| formula | symmetry | method | result |
|---|---|---|---|
| rubidium potassium copper arsenide Rb2KCu3As2 | R-3m | PET-OMAD-S (machine-learned potential) | cell volume (hexagonal axes) 619.5 Å³; number of formula units Z 3 |
| Mo2AsP | Imm2 | DFT-PBEsol | unit cell volume 120.1 Å³; number of atoms in the cell 8 |
| H4Pb2CuO4I2 | P4mm | DFT-PBEsol | volume of the unit cell (Z = 1) 219.9 Å³ |
| Mg2Ni3Si | R-3m | DFT-PBEsol | unit cell volume (hexagonal axes, Z = 3) 232.2 Å³; volume per atom 12.90 Å³ |